DFT results

## amorphous Ge41Te59
r2SCAN+rVV10 results
remark: a learned potential made the glass; its conductivities tend to be high
Cahill-Pohl minimum thermal conductivity at 300 K: 0.29 W/(m K)
Cahill-Pohl minimum thermal conductivity at high temperature: 0.29 W/(m K)
longitudinal speed of sound: 2.53 km/s
transverse speed of sound: 1.38 km/s

## amorphous Si0.9Al0.1O1.418N0.355
r2SCAN+rVV10 results
remark: a learned potential made the glass
Cahill-Pohl minimum thermal conductivity at 300 K: 1.3 W/(m K)
Cahill-Pohl minimum thermal conductivity at high temperature: 1.6 W/(m K)
longitudinal speed of sound: 7.16 km/s
transverse speed of sound: 4.21 km/s

## amorphous Si0.78La0.22O1.046N0.563
r2SCAN+rVV10 results
remark: a learned potential made the glass
Cahill-Pohl minimum thermal conductivity at 300 K: 1.1 W/(m K)
Cahill-Pohl minimum thermal conductivity at high temperature: 1.2 W/(m K)
longitudinal speed of sound: 6.02 km/s
transverse speed of sound: 3.32 km/s

## amorphous 67.8ZrO2-13Ta2O5-19.2GeO2 (mol%)
r2SCAN+rVV10 results
remark: a learned potential made the glass
Cahill-Pohl minimum thermal conductivity at 300 K: 0.96 W/(m K)
Cahill-Pohl minimum thermal conductivity at high temperature: 1.1 W/(m K)
longitudinal speed of sound: 5.15 km/s
transverse speed of sound: 2.75 km/s

## amorphous Si0.64B0.36O0.496N0.882
r2SCAN+rVV10 results
remark: a learned potential made the glass
Cahill-Pohl minimum thermal conductivity at 300 K: 1.5 W/(m K)
Cahill-Pohl minimum thermal conductivity at high temperature: 2.0 W/(m K)
longitudinal speed of sound: 8.61 km/s
transverse speed of sound: 4.87 km/s

## amorphous 46.8Bi2O3-38.7HfO2-14.5Ta2O5 (mol%)
r2SCAN+rVV10 results
remark: a learned potential made the glass
Cahill-Pohl minimum thermal conductivity at 300 K: 0.57 W/(m K)
Cahill-Pohl minimum thermal conductivity at high temperature: 0.60 W/(m K)
longitudinal speed of sound: 3.20 km/s
transverse speed of sound: 1.72 km/s

## amorphous 52.1ZrO2-43.8HfO2-4.2La2O3 (mol%)
r2SCAN+rVV10 results
remark: a learned potential made the glass
Cahill-Pohl minimum thermal conductivity at 300 K: 0.95 W/(m K)
Cahill-Pohl minimum thermal conductivity at high temperature: 1.1 W/(m K)
longitudinal speed of sound: 5.13 km/s
transverse speed of sound: 2.63 km/s

## amorphous Hf48Y33Si19 oxide
r2SCAN+rVV10 results
remark: a learned potential made the glass
Cahill-Pohl minimum thermal conductivity at 300 K: 0.93 W/(m K)
Cahill-Pohl minimum thermal conductivity at high temperature: 1.0 W/(m K)
longitudinal speed of sound: 5.04 km/s
transverse speed of sound: 2.64 km/s

## amorphous As34Ge29S37
r2SCAN+rVV10 results
remark: a learned potential made the glass; its conductivities tend to be high
Cahill-Pohl minimum thermal conductivity at 300 K: 0.41 W/(m K)
Cahill-Pohl minimum thermal conductivity at high temperature: 0.42 W/(m K)
longitudinal speed of sound: 3.04 km/s
transverse speed of sound: 1.73 km/s

## amorphous 52.1Al2O3-34.7SrO-13.2K2O (mol%)
r2SCAN+rVV10 results
remark: a learned potential made the glass
Cahill-Pohl minimum thermal conductivity at 300 K: 0.98 W/(m K)
Cahill-Pohl minimum thermal conductivity at high temperature: 1.1 W/(m K)
longitudinal speed of sound: 5.72 km/s
transverse speed of sound: 3.13 km/s

## amorphous 74.8In2O3-12.1Al2O3-13.1ZnO (mol%)
r2SCAN+rVV10 results
remark: a learned potential made the glass
Cahill-Pohl minimum thermal conductivity at 300 K: 0.94 W/(m K)
Cahill-Pohl minimum thermal conductivity at high temperature: 1.1 W/(m K)
longitudinal speed of sound: 5.26 km/s
transverse speed of sound: 2.60 km/s

## amorphous Ge35Sb32S33
r2SCAN+rVV10 results
remark: a learned potential made the glass; its conductivities tend to be high
Cahill-Pohl minimum thermal conductivity at 300 K: 0.40 W/(m K)
Cahill-Pohl minimum thermal conductivity at high temperature: 0.41 W/(m K)
longitudinal speed of sound: 3.12 km/s
transverse speed of sound: 1.76 km/s

## amorphous Si35Ge29Se36
r2SCAN+rVV10 results
remark: a learned potential made the glass; its conductivities tend to be high
Cahill-Pohl minimum thermal conductivity at 300 K: 0.53 W/(m K)
Cahill-Pohl minimum thermal conductivity at high temperature: 0.56 W/(m K)
longitudinal speed of sound: 3.96 km/s
transverse speed of sound: 2.30 km/s

## amorphous C38Si24B20N18 at 3.048 g/cm³
r2SCAN+rVV10 results
remark: a learned potential made the glass
Cahill-Pohl minimum thermal conductivity at 300 K: 1.8 W/(m K)
Cahill-Pohl minimum thermal conductivity at high temperature: 3.3 W/(m K)
longitudinal speed of sound: 11.8 km/s
transverse speed of sound: 6.74 km/s

## amorphous Si93N7 (ρ = 2.479 g/cm³)
r2SCAN+rVV10 results
remark: a learned potential made the glass
Cahill-Pohl minimum thermal conductivity at 300 K: 1.1 W/(m K)
Cahill-Pohl minimum thermal conductivity at high temperature: 1.4 W/(m K)
longitudinal speed of sound: 8.03 km/s
transverse speed of sound: 4.51 km/s

## amorphous 40PbO-60TeO2 (mol%)
r2SCAN+rVV10 results
remark: a learned potential made the glass
Cahill-Pohl minimum thermal conductivity at 300 K: 0.41 W/(m K)
Cahill-Pohl minimum thermal conductivity at high temperature: 0.42 W/(m K)
longitudinal speed of sound: 2.52 km/s
transverse speed of sound: 1.31 km/s

## amorphous Ge14Te36S25Se25
r2SCAN+rVV10 results
remark: a learned potential made the glass; its conductivities tend to be high
Cahill-Pohl minimum thermal conductivity at 300 K: 0.26 W/(m K)
Cahill-Pohl minimum thermal conductivity at high temperature: 0.26 W/(m K)
longitudinal speed of sound: 2.25 km/s
transverse speed of sound: 1.23 km/s

## amorphous Si58C42 at 2.481 g/cm³
r2SCAN+rVV10 results
remark: a learned potential made the glass
Cahill-Pohl minimum thermal conductivity at 300 K: 1.4 W/(m K)
Cahill-Pohl minimum thermal conductivity at high temperature: 2.0 W/(m K)
longitudinal speed of sound: 9.10 km/s
transverse speed of sound: 5.81 km/s

## amorphous 50.4Ta2O5-49.6SiO2 (mol%)
r2SCAN+rVV10 results
remark: a learned potential made the glass
Cahill-Pohl minimum thermal conductivity at 300 K: 0.76 W/(m K)
Cahill-Pohl minimum thermal conductivity at high temperature: 0.82 W/(m K)
longitudinal speed of sound: 4.04 km/s
transverse speed of sound: 2.34 km/s

## amorphous Al0.76Si0.24O0.679N0.627
r2SCAN+rVV10 results
remark: a learned potential made the glass
Cahill-Pohl minimum thermal conductivity at 300 K: 1.5 W/(m K)
Cahill-Pohl minimum thermal conductivity at high temperature: 2.1 W/(m K)
longitudinal speed of sound: 8.88 km/s
transverse speed of sound: 5.02 km/s

## amorphous Ge35As33Te32
r2SCAN+rVV10 results
remark: a learned potential made the glass; its conductivities tend to be high
Cahill-Pohl minimum thermal conductivity at 300 K: 0.34 W/(m K)
Cahill-Pohl minimum thermal conductivity at high temperature: 0.35 W/(m K)
longitudinal speed of sound: 2.78 km/s
transverse speed of sound: 1.56 km/s

## amorphous 80SiO2-20MgO (mol%)
r2SCAN+rVV10 results
remark: a learned potential made the glass
Cahill-Pohl minimum thermal conductivity at 300 K: 1.1 W/(m K)
Cahill-Pohl minimum thermal conductivity at high temperature: 1.2 W/(m K)
longitudinal speed of sound: 5.80 km/s
transverse speed of sound: 3.43 km/s

## amorphous 47.9TiO2-22.7Ta2O5-29.4ZrO2 (mol%)
r2SCAN+rVV10 results
remark: a learned potential made the glass
Cahill-Pohl minimum thermal conductivity at 300 K: 0.93 W/(m K)
Cahill-Pohl minimum thermal conductivity at high temperature: 1.0 W/(m K)
longitudinal speed of sound: 4.91 km/s
transverse speed of sound: 2.61 km/s

## amorphous Sb10Te90
r2SCAN+rVV10 results
remark: a learned potential made the glass; its conductivities tend to be high
Cahill-Pohl minimum thermal conductivity at 300 K: 0.22 W/(m K)
Cahill-Pohl minimum thermal conductivity at high temperature: 0.23 W/(m K)
longitudinal speed of sound: 2.15 km/s
transverse speed of sound: 1.16 km/s

## amorphous B61C31N8 (ρ = 1.539 g/cm³)
r2SCAN+rVV10 results
remark: a learned potential made the glass
Cahill-Pohl minimum thermal conductivity at 300 K: 1.5 W/(m K)
Cahill-Pohl minimum thermal conductivity at high temperature: 2.2 W/(m K)
longitudinal speed of sound: 9.87 km/s
transverse speed of sound: 5.67 km/s

## amorphous 79Al2O3-21P2O5 (mol%)
r2SCAN+rVV10 results
remark: a learned potential made the glass
Cahill-Pohl minimum thermal conductivity at 300 K: 1.3 W/(m K)
Cahill-Pohl minimum thermal conductivity at high temperature: 1.6 W/(m K)
longitudinal speed of sound: 6.97 km/s
transverse speed of sound: 3.87 km/s

## amorphous Ge49Se40Te11
r2SCAN+rVV10 results
remark: a learned potential made the glass; its conductivities tend to be high
Cahill-Pohl minimum thermal conductivity at 300 K: 0.35 W/(m K)
Cahill-Pohl minimum thermal conductivity at high temperature: 0.36 W/(m K)
longitudinal speed of sound: 2.76 km/s
transverse speed of sound: 1.53 km/s

## amorphous 71In2O3·29Ga2O3
r2SCAN+rVV10 results
remark: a learned potential made the glass
Cahill-Pohl minimum thermal conductivity at 300 K: 0.91 W/(m K)
Cahill-Pohl minimum thermal conductivity at high temperature: 1.0 W/(m K)
longitudinal speed of sound: 5.04 km/s
transverse speed of sound: 2.56 km/s

## amorphous 53.8In2O3-46.2GeO2 (mol%)
r2SCAN+rVV10 results
remark: a learned potential made the glass
Cahill-Pohl minimum thermal conductivity at 300 K: 0.91 W/(m K)
Cahill-Pohl minimum thermal conductivity at high temperature: 1.0 W/(m K)
longitudinal speed of sound: 4.97 km/s
transverse speed of sound: 2.54 km/s

## amorphous Al65La35 oxide
r2SCAN+rVV10 results
remark: a learned potential made the glass
Cahill-Pohl minimum thermal conductivity at 300 K: 1.0 W/(m K)
Cahill-Pohl minimum thermal conductivity at high temperature: 1.2 W/(m K)
longitudinal speed of sound: 5.84 km/s
transverse speed of sound: 3.02 km/s

## amorphous As28Se72
r2SCAN+rVV10 results
remark: a learned potential made the glass; its conductivities tend to be high
Cahill-Pohl minimum thermal conductivity at 300 K: 0.24 W/(m K)
Cahill-Pohl minimum thermal conductivity at high temperature: 0.25 W/(m K)
longitudinal speed of sound: 2.09 km/s
transverse speed of sound: 1.10 km/s

## amorphous 26.4Ta2O5-24Nb2O5-40TiO2-9.6Ga2O3 (mol%)
r2SCAN+rVV10 results
remark: a learned potential made the glass
Cahill-Pohl minimum thermal conductivity at 300 K: 0.84 W/(m K)
Cahill-Pohl minimum thermal conductivity at high temperature: 0.92 W/(m K)
longitudinal speed of sound: 4.59 km/s
transverse speed of sound: 2.46 km/s